First-principles data

With r²SCAN, we obtain for neutral V_Ge in BaGe₂O₅ (barium digermanate) (space group No. 64) (site 8f at 0 -0.0 0.36, Ge-rich) a change in total magnetic moment of 0.0 μ_B.
With r2SCAN+U, we obtain for neutral V_O in NiLa₂O₄ (space group No. 64) (site 8e at 0.25 0.49 0.25, O-rich) a change in total magnetic moment of 0.0 μ_B.
Calculations on neutral V_Mg in Zr₂MgF₁₀ (space group No. 15) (Mg-rich) with r²SCAN yield a change in total magnetic moment of 0.0 μ_B.
Calculations on neutral V_Mg in columbite magnesium niobate (Mg-rich) with r²SCAN yield a change in total magnetic moment of 0.0 μ_B.